LDA run on Pt4Pd3Au5 (Cm) (remark: doubtful: it includes the strain energy of another functional's geometry) finished: excess enthalpy over a mechanical mixture of P-3m1 PtPd2 and P-3m1 PtAu2 = -16.54 meV atom⁻¹
r2SCAN and HSE06 run on Sr2MgIrO6 (I4/m, no. 87) finished: highest polar longitudinal optical phonon frequency = 764 cm-1